Calculated properties

SOGGA11 predicts that Mg₂BiPO₆ (Cmcm) has a unit-cell volume of 542.9 Å³ and a number of formula units Z of 4. DFT (PBEsol) predicts that In₂SeS (Pmn2₁) has a unit cell volume of 195.0 Å³, a number of atoms in the cell of 8 and a volume per atom of 24.37 Å³.